Simulation summary

According to r²SCAN, rhombohedral LaAlIn$_{2}$O$_{6}$ (R-3, rhombohedral) has a unit cell volume (hexagonal axes, 30 atoms) of 417.5 Å³.

According to GGA-PBE, rhombohedral CsIO$_{3}$ (R3m, rhombohedral) has a unit cell volume (hexagonal axes, 15 atoms) of 332.6 Å³.

According to r²SCAN, cubic Ba$_{2}$RuTlO$_{6}$ (Fm-3m, cubic) (remark: not the ground state) has a unit cell volume (Z = 4) of 579.8 Å³ and a volume per atom of 14.49 Å³.

According to GGA-PBE, orthorhombic CoNi$_{5}$Cu$_{2}$Al$_{8}$ (Cmmm, orthorhombic) has a unit cell volume (Z = 2) of 393.3 Å³.

At the GGA-PBEsol level, hexagonal YNiPb (P6$_{3}$/mmc, hexagonal) shows a unit cell volume (Z = 2) of 123.9 Å³.

At the GGA-PBEsol level, cubic perovskite BaPbO$_{3}$ shows a unit cell volume (Z = 1) of 79.10 Å³.

At the HSE level, monoclinic La$_{2}$CuTiO$_{6}$ (P2/c, monoclinic) shows a unit cell volume (20 atoms) of 263.4 Å³ and a volume per atom of 13.17 Å³.

At the PBE0 level, BaInFeF6 (barium indium iron fluoride) (P3m1, #156) shows a unit cell volume (9 atoms) of 139.3 Å³.

At the EAM (force field) level, monoclinic Pt$_{4}$Au (C2/m, monoclinic) shows a unit cell volume of 155.1 Å³, a number of formula units Z of 2 and a volume per atom of 15.51 Å³.

According to r2SCAN+rVV10, triclinic ordered WTe$_{2.5}$Se$_{0.5}$ (P1, triclinic) has a unit cell volume of 402.2 Å³ and a number of atoms in the cell of 16.

At the r2SCAN+rVV10 level, cubic ScPaF$_{8}$ (Pm-3m, cubic) shows a unit cell volume of 125.9 Å³ and a number of atoms in the cell of 10.

According to SevenNet-l3i5 (machine-learned potential), triclinic GaAlSbAs (P1, triclinic) has a unit cell volume of 107.7 Å³ and a number of formula units Z of 1.

According to SevenNet-l3i5 (machine-learned potential), Li2TaNbO6 (P4/m) has a unit cell volume of 117.5 Å³ and a number of formula units Z of 1.

At the r²SCAN level, Ho3Ag4Sn4 (Immm) shows a unit cell volume of 503.6 Å³ and a number of atoms in the cell of 22.

At the mBEEF level, rhombohedral In$_{6}$AlSb$_{3}$As$_{4}$ (R3m, rhombohedral) shows a unit cell volume (hexagonal axes) of 1020 Å³ and a number of atoms in the cell of 42.

According to GGA-PBE, tetragonal PrCr$_{9}$Ge$_{4}$ (I4/mcm, tetragonal) has a unit cell volume (Z = 4) of 801.4 Å³ and a volume per atom of 14.31 Å³.

According to optB86b-vdW, tetragonal CSe$_{2}$ (P4$_{2}$/mnm, tetragonal) has a unit cell volume (Z = 2) of 178.4 Å³.

According to LAK, cubic GeZrO$_{3}$ (Pm-3m, cubic) has a unit cell volume (5 atoms) of 71.47 Å³ and a volume per atom of 14.29 Å³.

According to r²SCAN, TaNiB (P-62m) has a unit cell volume of 98.01 Å³ and a number of atoms in the cell of 9.

According to r2SCAN+rVV10, monoclinic CaBr$_{2}$ (C2/c, monoclinic) has a unit cell volume of 800.9 Å³ and a number of atoms in the cell of 24.

According to MEAM (force field), L12 TiPd$_{3}$ (Pm-3m, cubic) has a unit cell volume (Z = 1) of 59.64 Å³.

According to r²SCAN, cubic Zr$_{4}$Co$_{7}$Si$_{6}$ (Im-3m, cubic) has a unit cell volume (34 atoms) of 455.6 Å³.

According to GGA-PBEsol, cubic V$_{3}$Co (Pm-3n, cubic) has a unit cell volume (Z = 2) of 96.73 Å³.

According to r2SCANh, triclinic Cu$_{6}$Cd$_{6}$Al$_{5}$GeS$_{18}$ (P1, triclinic) has a unit cell volume of 1487 Å³ and a number of atoms in the cell of 72.

According to MACE-MPA-0 (machine-learned potential), triclinic Ti$_{4}$Ir$_{3}$ (P-1, triclinic) (remark: doubtful) has a unit cell volume of 211.5 Å³, a number of formula units Z of 2 and a volume per atom of 15.11 Å³.

At the r²SCAN level, triclinic Fe$_{2}$O$_{3}$ (P-1, triclinic) shows a unit cell volume of 216.0 Å³, a number of formula units Z of 4 and a volume per atom of 10.80 Å³.

At the PET-OMat-S (machine-learned potential) level, trigonal WSiGe (P3$_{2}$12, trigonal) shows a unit cell volume of 130.7 Å³ and a number of formula units Z of 3.

At the PET-OMat-S (machine-learned potential) level, orthorhombic BaCrSTe (Pmm2, orthorhombic) shows a unit cell volume (8 atoms) of 235.8 Å³.

According to SevenNet-0 (machine-learned potential), monoclinic VPt$_{2}$Ni$_{2}$ (C2/m, monoclinic) (remark: doubtful: it relaxed to a cell whose proportions differ from the given one's by over 8%) has a unit cell volume (Z = 2) of 129.9 Å³ and a volume per atom of 12.99 Å³.

According to GGA-PBEsol, Fe2CoB2 (P4/mbm) has a unit cell volume (10 atoms) of 82.61 Å³.

At the PET-OMat-S (machine-learned potential) level, Y4BSe2S (Cmmm) shows a unit cell volume of 359.5 Å³ and a number of atoms in the cell of 16.

At the GGA-PBEsol level, BC8 Si shows a unit cell volume of 288.1 Å³ and a number of atoms in the cell of 16.